Computed values

1. CsCdP [P63/mmc]: r²SCAN, harmonic first phonon bandgap edge ratio f_upper/f_lower from r2SCAN (1 when no gap exists) 1.79, phonon zero-point energy computed with the r2SCAN functional 22.5 meV atom⁻¹, vibrational entropy S_vib at 298 K (r2SCAN) 136.5 J/(mol K)